Calculations on FeIn2S4 (I-42m) with DFT-PBEsol (remark: other calculations of this phase find no net moment) yield a total magnetic moment of 4.00 μB/formula unit.
Calculations on NaBaFe2O6 (P4/mmm) with DFT-r2SCAN yield a total magnetic moment of 7.76 μB/formula unit.
Calculations on trigonal Cd4 Zn1 (#164) with DFT-r2SCAN yield a total magnetic moment of 0.00 μB/formula unit.
Calculations on Cu2MnZrS4 (Fmm2) with DFT-r2SCAN yield a total magnetic moment of 0.00 μB/formula unit.
With HSE06+D3, we obtain for trigonal Ca1 Cd3 Cl1 H1 Hg3 O7 (#164) a total magnetic moment of 0.00 μB/formula unit.
Calculations on tetragonal Cr1 K2 Mn1 O4 (#82) with DFT-r2SCAN yield a total magnetic moment of 3.00 μB/formula unit.
Calculations on triclinic Hg3 Na2 S4 (#2) with r²SCAN+rVV10 yield a total magnetic moment of 0.00 μB/formula unit.
Calculations on orthorhombic B3 Pt1 Zr3 (#38) with DFT-r2SCAN yield a total magnetic moment of 0.00 μB/formula unit.
With DFT (LDA), we obtain for rhombohedral Cr2 Ge1 Se6 Si1 (#146) (remark: another spin order may be lower) a total magnetic moment of 6.0 μB/formula unit.
With DFT-r2SCAN, we obtain for cubic Ge1 Ni2 Sc1 (#225) a total magnetic moment of 0.00 μB/formula unit.
Calculations on orthorhombic Ba3 Cr2 O9 Ta1 (#40) with r²SCAN+U yield a total magnetic moment of 0.00 μB/formula unit.
Calculations on NbIrCo4 (F-43m) with PBEsol+SOC yield a total magnetic moment of 5.65 μB/formula unit.